## CaRhMnSi2 in I-4m2
DFT-HSE06 results
remark: doubtful
unit cell volume (10 atoms): 170.7 Å³

## perovskite potassium magnesium fluoride in Pm-3m
MS2 results
unit cell volume (5 atoms): 63.15 Å³

## beta-strontium cyanamide
DFT-r2SCAN results
unit cell volume (hexagonal axes, 12 atoms): 206.3 Å³

## 2H-AgNiO2 in P63/mmc
DFT (LDA) results
unit cell volume (8 atoms): 85.97 Å³

## Hg3TiS2F6 in P-3m1
r2SCAN+U+rVV10 results
unit cell volume: 220.2 Å³
number of atoms in the cell: 12

## germanium telluride in Pnma
r2SCAN+D4 results
unit cell volume: 229.6 Å³
number of atoms in the cell: 8

## Ga4PAs3 in I-42m
GFN1-xTB (tight binding) results
unit cell volume (16 atoms): 377.5 Å³
volume per atom: 23.59 Å³

## CsAuMgTe2 in Cmme
DFT-PBEsol results
unit cell volume: 687.8 Å³
number of formula units Z: 4